Calculated properties

r2SCAN+rVV10 predicts that Ra2LaI2Br5 [P21/m] has a unit cell volume of 727.6 Å³, a number of atoms in the cell of 20 and a volume per atom of 36.38 Å³. PET-OMat-S (machine-learned potential) gives TaC [P-62m] a unit cell volume (6 atoms) of 73.51 Å³. MACE-MPA-0 (machine-learned potential) gives Cu2Al5 [P-1] (remark: doubtful) a unit-cell volume of 105.2 Å³ and a number of atoms in the cell of 7. DFT-PBEsol gives NiCoIn [P3m1] a unit cell volume of 80.46 Å³ and a number of atoms in the cell of 6.